DFT results

* Na2TlCaF8 (Pmmm): r2SCAN convex hull distance ΔE_hull 57 meV atom⁻¹, atomisation energy per atom 3.81 eV per atom, density of states at the Fermi level 0.34 per eV per atom, bare Sommerfeld coefficient 9.5 mJ/(mol K²), density 4.69 g/cm3, formation energy per atom including spin-orbit coupling -2.685 eV per atom
* MnGeO (Pmn21): r2SCAN convex hull distance ΔE_hull 278 meV atom⁻¹, atomisation energy per atom 4.31 eV per atom, density of states at the Fermi level 0.19 per eV per atom, bare Sommerfeld coefficient 1.38 mJ/(mol K²), density 5.74 g/cm3